Calculated properties

Within hybrid DFT (HSE06), FeIr3 (P6_3/mmc, hexagonal) (remark: not the ground state) is found to have a volume of the unit cell (8 atoms) of 110.4 Å³.
Within hybrid DFT (HSE06), Y4Zr4PbSb3 (I4mm, tetragonal) is found to have a volume of the unit cell of 616.2 Å³ and a number of atoms in the cell of 24.
FeO (P-1, triclinic) was studied in DFT (r2SCAN), where its unit-cell volume (8 atoms) equals 77.04 Å³.
Within r²SCAN+U+rVV10, ZrMoI2Br4 (C2/m) is found to have a volume of the unit cell of 521.3 Å³, a number of atoms in the cell of 16 and a volume per atom of 32.58 Å³.
Within r²SCAN+rVV10, Bi2NbO5 (P2, monoclinic) is found to have a volume of the unit cell of 243.7 Å³ and a number of formula units Z of 2.
ordered Sn0.25Si0.25Ge0.5 (P3m1, trigonal) was studied in PBEsol+SOC, where its unit-cell volume (4 atoms) equals 100.0 Å³.
C24H28B2CaN16O2 (P-1, triclinic) was studied in r²SCAN+rVV10, where its unit cell volume (73 atoms) equals 738.0 Å³.
Al3Nb3As8 (P-6, hexagonal) was studied in DFT-PBEsol, where its conventional cell volume equals 322.7 Å³, its number of atoms in the cell equals 14 and its volume per atom equals 23.05 Å³.
Hg2SnSiP4 (Ama2, orthorhombic) was studied in DFT-PBEsol, where its conventional cell volume equals 735.4 Å³ and its number of formula units Z equals 4.
Within DFT-PBEsol, CaPbTe2 (P4/mmm, tetragonal) is found to have a unit cell volume of 130.5 Å³, a number of formula units Z of 1 and a volume per atom of 32.62 Å³.
VSn3O8 (Immm, orthorhombic) was studied in DFT (LDA), where its unit cell volume equals 276.4 Å³, its number of formula units Z equals 2 and its volume per atom equals 11.52 Å³.
Within DFT (r2SCAN), TiGeSi (Cmcm, orthorhombic) is found to have a unit cell volume (Z = 4) of 181.7 Å³.